{"formula": "GaAl₃As₃P", "sg": "R3m", "xc": "DFT (r2SCAN)", "unit cell volume (hexagonal axes, 24 atoms) [Å³]": 533.2}
{"formula": "double perovskite K₂LiAlH₆", "xc": "DFT (r2SCAN)", "unit cell volume (Z = 4) [Å³]": 470.1}
{"formula": "Sc₃SeS₂", "sg": "C2/m", "xc": "DFT (PBEsol)", "unit cell volume [Å³]": 215.6, "number of formula units Z": 2, "volume per atom [Å³]": 17.97}
{"formula": "rhombohedral KNbO₃", "sg": "R3m", "xc": "DFT-LDA", "unit cell volume (hexagonal axes, 15 atoms) [Å³]": 186.2, "volume per atom [Å³]": 12.42}
{"formula": "LiTcO₄", "sg": "F4̄3m", "xc": "DFT (PBE)", "unit cell volume [Å³]": 613.4, "number of formula units Z": 4, "volume per atom [Å³]": 25.56}
{"formula": "ZrNb₅N₆", "sg": "R32", "xc": "DFT (PBEsol)", "unit cell volume (hexagonal axes, 36 atoms) [Å³]": 382.5}
{"formula": "K₂S", "sg": "Fm3̄m", "xc": "DFT (PBE)", "unit cell volume [Å³]": 412.2, "number of formula units Z": 4}
{"formula": "TiSiC₂", "sg": "P3m1", "xc": "DFT (PBEsol)", "unit cell volume (Z = 3) [Å³]": 133.1, "volume per atom [Å³]": 11.09}
{"formula": "gray As", "xc": "DFT-LDA", "unit cell volume (hexagonal axes) [Å³]": 122.0, "number of atoms in the cell": 6}
{"formula": "SrTi₃O₄", "sg": "P2₁", "xc": "r2SCAN+U", "unit cell volume [Å³]": 405.8, "number of formula units Z": 4}
{"formula": "AlB2-type HfB2", "sg": "P6/mmm", "xc": "r2SCAN+SOC", "unit cell volume (3 atoms) [Å³]": 29.59}
{"formula": "ZrTaGa", "sg": "P4/nmm", "xc": "TM", "unit cell volume (Z = 2) [Å³]": 112.2, "volume per atom [Å³]": 18.70}
{"formula": "Zn₂Al₃GaO₈", "sg": "R3̄m", "xc": "DFT (r2SCAN)", "unit cell volume (hexagonal axes) [Å³]": 404.9, "number of formula units Z": 3}
{"formula": "L10 NiPt", "sg": "P4/mmm", "xc": "DFT (PBEsol)", "unit cell volume (Z = 1) [Å³]": 25.64}
{"formula": "Lu₄Se₃S", "sg": "Pm3̄m", "xc": "DFT (PBE)", "unit cell volume (8 atoms) [Å³]": 173.6}
{"formula": "CsInSn2Te6", "sg": "P1", "xc": "DFT (PBEsol)", "unit cell volume (10 atoms) [Å³]": 381.7}